AlNbZr [P6_3/mmc]
functional: SevenNet-l3i5 (machine-learned potential)
unit-cell volume: 113.6 Å³
number of formula units Z: 2

TiV2HfO8 [Cmm2]
functional: PET-OMat-S (machine-learned potential)
unit-cell volume: 263.7 Å³
number of formula units Z: 2

AlCu23Lu24O72 [P-1]
functional: r2SCAN+U
unit-cell volume (Z = 1): 1298 Å³
volume per atom: 10.82 Å³

Au3SeF [Pmma]
functional: r2SCAN+rVV10
unit-cell volume: 248.4 Å³
number of atoms in the cell: 10

Hf2CuS4 [Fd-3m]
functional: r2SCAN
unit-cell volume: 1099 Å³
number of formula units Z: 8

GaAlBi2 [P3m1]
functional: PBE
unit-cell volume: 133.1 Å³
number of atoms in the cell: 4

Ba10CaY4Cu15O35 [P-1]
functional: r2SCAN
unit-cell volume (65 atoms): 858.0 Å³
volume per atom: 13.20 Å³

Tl2SBr6 [Fm-3m]
functional: PET-OMAD-S (machine-learned potential)
unit-cell volume (Z = 4): 1016 Å³

Sr3Sn2O7 [I4/mmm]
functional: PBEsol
unit-cell volume (24 atoms): 341.1 Å³
volume per atom: 14.21 Å³

Al2Ga3ScN6 [P3m1]
functional: PET-MAD-S 1.6 (machine-learned potential)
unit-cell volume: 138.5 Å³
number of formula units Z: 1

TaBiO4 [Cmc2_1]
functional: r2SCAN
unit-cell volume (Z = 4): 334.1 Å³

TiH [Fm-3m]
functional: r2SCAN+rVV10
unit-cell volume: 72.24 Å³
number of atoms in the cell: 8
volume per atom: 9.030 Å³

Pt3Y2Ca [P4/mmm]
functional: MACE-MPA-0 (machine-learned potential)
unit-cell volume (Z = 1): 129.6 Å³
volume per atom: 21.59 Å³

CdHg2SeTe2 [P3m1]
functional: PET-OMat-S (machine-learned potential)
unit-cell volume (Z = 1): 207.4 Å³

V2NiSe4 [C2/m]
functional: PBE
unit-cell volume: 242.2 Å³
number of atoms in the cell: 14

WNb6Ta5 [Immm]
functional: r2SCAN
unit-cell volume (Z = 2): 427.7 Å³
volume per atom: 17.82 Å³